Calculated properties

PET-MAD-S 1.6 (machine-learned potential) predicts that SrLaGa4 [I-4m2] has a volume of the conventional unit cell of 290.7 Å³ and a number of atoms in the cell of 12.
r2SCAN+U gives Li₂CoInO₄ [C2/m, #12] a volume of the conventional unit cell of 604.8 Å³ and a number of formula units Z of 8.
r²SCAN predicts that Co₂Si [Amm2, #38] has a volume of the conventional unit cell of 192.6 Å³, a number of formula units Z of 6 and a volume per atom of 10.70 Å³.
r2SCAN+U gives FeMoF6 [P4122] a volume of the conventional unit cell of 612.5 Å³ and a number of formula units Z of 4.
r2SCAN+rVV10 predicts that GeTa₂Te₆ [P1̄, #2] has a volume of the conventional unit cell of 2097 Å³, a number of formula units Z of 8 and a volume per atom of 29.12 Å³.
r2SCAN+U predicts that TlMgUBr6 [P-31c] has a volume of the conventional unit cell of 656.1 Å³, a number of formula units Z of 2 and a volume per atom of 36.45 Å³.
GGA-PBEsol gives La₄Pb₃ [R3̄, #148] a volume of the conventional unit cell (hexagonal axes, Z = 6) of 1384 Å³.
PET-MAD-S 1.6 (machine-learned potential) predicts that B2 MgAg [Pm3̄m, #221] has a volume of the conventional unit cell (2 atoms) of 35.94 Å³.
GGA-PBE gives SiF4 [I-43m] a volume of the conventional unit cell (Z = 2) of 196.5 Å³.
r2SCAN+rVV10 gives SnSiO₄ [Pbcn, #60] a volume of the conventional unit cell of 232.8 Å³ and a number of formula units Z of 4.
r²SCAN predicts that CsCl-type MgAu has a volume of the conventional unit cell of 35.00 Å³ and a number of atoms in the cell of 2.
HSE06+D3 predicts that Nb₂C [Pnma, #62] has a volume of the conventional unit cell of 160.2 Å³, a number of atoms in the cell of 12 and a volume per atom of 13.35 Å³.
DFT-LDA gives CrB₄ [Immm, #71] a volume of the conventional unit cell (Z = 2) of 71.17 Å³.
r2SCAN+rVV10 predicts that Sn₃WTe₂S₂Se₄ [Pm, #6] has a volume of the conventional unit cell of 314.9 Å³, a number of formula units Z of 1 and a volume per atom of 26.24 Å³.
r²SCAN predicts that La₂Bi₂Ti₃O₁₂ [I4/mmm, #139] has a volume of the conventional unit cell (Z = 2) of 481.1 Å³.
r²SCAN predicts that Ca(BH₄)₂ [P4̄m2, #115] has a volume of the conventional unit cell (11 atoms) of 99.11 Å³.
PET-OMAD-S (machine-learned potential) predicts that BaYCu₂O₅ [P4/mmm, #123] has a volume of the conventional unit cell (Z = 1) of 109.1 Å³.
PET-OMat-S (machine-learned potential) predicts that TaSe₄ [P4/mcc, #124] has a volume of the conventional unit cell (Z = 2) of 228.5 Å³ and a volume per atom of 22.85 Å³.
GGA-PBEsol predicts that In [Pm-3m] has a volume of the conventional unit cell of 27.03 Å³ and a number of atoms in the cell of 1.
r2SCAN+rVV10 predicts that La2YScO [P4/mmm] has a volume of the conventional unit cell (5 atoms) of 124.7 Å³.
HSE predicts that InGa₃Sb₃As [P6₃mc, #186] has a volume of the conventional unit cell of 460.2 Å³ and a number of formula units Z of 2.
r2SCAN+rVV10 gives SiP₂ [P3̄m1, #164] a volume of the conventional unit cell (Z = 1) of 45.12 Å³ and a volume per atom of 15.04 Å³.
DFT-LDA predicts that Y2Ge2O5 [P-3m1] has a volume of the conventional unit cell (Z = 1) of 126.8 Å³ and a volume per atom of 14.09 Å³.
GGA-PBEsol predicts that Zr4Al3C6 [P63/mmc] has a volume of the conventional unit cell (26 atoms) of 315.6 Å³ and a volume per atom of 12.14 Å³.